DFT results

[r2SCAN+rVV10] HfN(100) on top of K2S(111) (remark: this method failed a lab check: work of separation): work of separation = 0.32 J/m²